Simulation summary

| Formula | Space group | Method | Result |
|---|---|---|---|
| antifluorite diberyllium boride | - | LDA | unit cell volume (12 atoms) 91.56 Å³ |
| CuGaTe2 | P4/mmm | r²SCAN | unit cell volume (4 atoms) 90.68 Å³ |